Sr$_{2}$PI (No. 166), fixed Sr$_{2}$AsI cell by RS-DDH → theoretical min. direct gap 3.029 eV
Li3SrMnN3 (R-3), (10-11) surface, ending in Li over N by DFT (r2SCAN) → energy of occupied surface states above the valence band maximum 0.24 eV, depth of empty surface states below the conduction band minimum 0.71 eV, mean in-plane tensile surface stress 1.1 N/m
tetragonal Er$_{2}$Ge$_{2}$O$_{7}$, Er self-interstitial, Δμ at the growth limit of lowest defect ΔH$_{f}$ by r²SCAN with HSE06 band edges → formation energy (charge +3, Fermi level at VBM) -5.67 eV, formation energy (charge +1, Fermi level at VBM) 1.23 eV
SnCuRhSc (No. 216) by DFT (r2SCAN) → shortest Cu–Sn distance 2.77 angstrom, shortest Rh–Sn distance 2.77 angstrom, shortest Sc–Rh distance 2.77 angstrom
SrH$_{4}$P$_{2}$O$_{6}$ (No. 2), holes by HSE06 + spin-orbit coupling (remark: The holes are so heavy that they may hop rather than move in bands, which the calculation assumes) → Seebeck coefficient (1e+18 cm⁻³ doping, 900 K) 857 μV/K, Seebeck coefficient (1e+19 cm⁻³ doping, 900 K) 659 μV/K, Seebeck coefficient (1e+20 cm⁻³ doping, 900 K) 460 μV/K, Seebeck coefficient (1e+21 cm⁻³ doping, 900 K) 262 μV/K
HfNiNa$_{2}$O$_{4}$ (No. 10) by r²SCAN+U → net magnetic moment μ 0.00 μB per atom
AlMnCa$_{2}$S$_{5}$ (No. 36) by DFT (r2SCAN) → 44 component of the elastic stiffness tensor in Voigt notation 21.1 GPa, 55 component of the elastic stiffness tensor in Voigt notation 33.0 GPa, 66 component of the elastic stiffness tensor in Voigt notation 31.7 GPa
Bi$_{2}$LuO$_{4}$Cl (No. 123) by r²SCAN+D4 → calculated density 8.86 g/cc, energy above the convex hull of competing phases -60 meV atom⁻¹
SnAuPd$_{3}$ (No. 15) by DFT (r2SCAN) → resistivity–mean free path product along the worst axis 13.8 ×10⁻¹⁶ Ω m²
ScAsTe (Pnma) by r²SCAN+rVV10 → calculated density 6.16 g/cc, energy above the convex hull of competing phases 22 meV atom⁻¹, atomization energy per atom 4.38 eV/atom
SnMg (No. 38) by DFT (r2SCAN) → electronic DOS at the Fermi energy 0.42 per eV per atom
AlSrSiN$_{3}$ (No. 4) by DFT (r2SCAN) → hole effective mass at 4° from [10$\bar{1}$] 0.48 mₑ, hole effective mass at 4° from [101] 1.5 mₑ, b-axis hole effective mass 3.3 mₑ
C$_{6}$H$_{6}$BBrO$_{2}$ (No. 2) by r²SCAN + spin-orbit coupling → valence-band spin splitting 0.00 meV, valence-band linear Rashba/Dresselhaus spin-splitting coefficient 0.00 eV Å, spin splitting Δ$_{CB}$ 0.00 meV, spin-splitting parameter α of the conduction band 0.00 eV Å
Li$_{8}$SiO$_{6}$(11$\bar{2}$0) slab (No. 185), terminated by O over 3 Li (out of Li$_{3}$O) and Li$_{2}$O$_{2}$, from the bulk band edges by DFT (r2SCAN) → surface electron affinity (EA) -0.08 eV
Cs$_{6}$OCl$_{4}$ (No. 167), electrons by r²SCAN + spin-orbit coupling → (S²σ/τ)_max at T = 300 K 2.7 ×10¹⁰ W/(m K² s), (S²σ/τ)_max at T = 600 K 7.3 ×10¹⁰ W/(m K² s), (S²σ/τ)_max at T = 900 K 12 ×10¹⁰ W/(m K² s)
Ni$_{17}$Dy$_{6}$Si$_{6}$ (No. 225) by DFT (r2SCAN) (remark: 4f levels left out) → theoretical band gap 0.00 eV
InBa$_{3}$Se$_{4}$Br (No. 140), temperature: 300 K by r²SCAN+rVV10 → frequency at 50% cumulative lattice thermal conductivity 37 cm⁻¹, frequency at 90% cumulative lattice thermal conductivity 121 cm⁻¹
Sc3GaO6 (Cmc21) by DFT (r2SCAN) (remark: without LO-TO splitting) → ω$_{max}$(Γ) 718 cm⁻¹
IrP3O9 (P-1), at 300 K by DFT (r2SCAN) → cubic-to-harmonic force ratio in percent at classical thermal displacements 13, Γ$_{4ph}$ as a percentage of Γ$_{total}$ for heat-carrying phonons 29, percentage contribution of tunneling to thermal conductivity 5
Pt$_{3}$Mo (No. 59) by DFT (r2SCAN) → Mo 4d orbital occupancy per atom 5.1, Mo 4d-band center vs. E$_{F}$ (occupied states) -3.40 eV, Pt 5d orbital occupancy per atom 8.9, Pt 5d-band center vs. E$_{F}$ (occupied states) -4.00 eV
Zn$_{3}$CdS$_{3}$Te (No. 156), pressurized to 2 GPa by DFT-PBEsol → minimum optical phonon frequency ω$_{min}$ at the Γ point (imaginary modes negative) 35.15 cm⁻¹
Ga$_{4}$CoRu$_{3}$La$_{2}$ (No. 115), neutral La self-interstitial, relative to the pure elements, supercell of 30 atoms by PET-OMat-S (machine-learned potential) → formation energy E$_{f}$ 3.03 eV
Ag$_{2}$MgBa$_{2}$ (No. 12) by DFT (r2SCAN) → interband contribution to ε$_{2}$ at 0.5 eV 64, interband contribution to ε$_{2}$ at 0.75 eV 45, interband contribution to ε$_{2}$ at 1 eV 35, interband contribution to ε$_{2}$ at 1.25 eV 24, interband contribution to ε$_{2}$ at 1.5 eV 18, interband contribution to ε$_{2}$ at 2 eV 9.1
Ti(10$\bar{1}$1) [P6$_{3}$/mmc]/SrTiO$_{3}$(100) [Pm$\bar{3}$m] by r²SCAN+rVV10 (remark: this method failed a lab check: work of separation) → ideal work of separation (W$_{sep}$) 3.26 J/m2
In$_{4}$Hg$_{2}$Rb (No. 139) by r²SCAN+rVV10 → cell volume per atom 27.8 Å^3/atom
YScO3 (Pnma), La substituting for Y, 1 in 8 by DSH → theoretical largest spacing between adjacent energy levels near the Fermi level 7.700 eV, theoretical energy gap between occupied and unoccupied states 7.700 eV; vs lab value: YScO3 (phase not stated): band gap = 5.8 eV (film, co-sputtered on Ge)
BaY2Te4 (Pnma), interstitial Y by hybrid DFT (HSE06) (remark: further charges may be stable) → E(3+/2+) - E$_{VBM}$ 0.92 eV, E$_{CBM}$ - E(3+/2+) 0.48 eV, E(2+/+) - E$_{VBM}$ 1.28 eV, E$_{CBM}$ - E(2+/+) 0.13 eV
Hg$_{2}$ZnPbS$_{4}$ (No. 121) by DFT (r2SCAN) → cell volume per atom 26.0 Å^3/atom
Cr$_{3}$P$_{2}$O$_{8}$ (No. 2) by r²SCAN+U → shear modulus 41.7 GPa, Young's modulus (Y) 105 GPa, lateral contraction ratio ν 0.26, calculated density 3.71 g/cc, bulk modulus under hydrostatic loading 55.2 GPa, elastic anisotropy index Aᵁ 3.6
Mg2Ge2As3P (C2) by DFT (r2SCAN) → polycrystalline longitudinal elastic wave velocity v$_{l}$ 5.183 km/s, speed of sound (shear waves, polycrystal) 2.826 km/s, Debye temperature from elastic constants 325.6 K
HgBaS$_{2}$ (No. 26), electrons by HSE06 + spin-orbit coupling → Seebeck coefficient (1e+18 cm⁻³ doping, 900 K) -519 μV/K, Seebeck coefficient (1e+19 cm⁻³ doping, 900 K) -323 μV/K, Seebeck coefficient (1e+20 cm⁻³ doping, 900 K) -145 μV/K
infinite-layer NiLaO$_{2}$, uniaxially strained by +2.4% along [001], zero transverse strain by PBEsol+DMFT → long-time d-shell moment in the paramagnet (maximum over sites) 0.794 μB, maximum short-time (τ = 0) d-shell moment 1.085 μB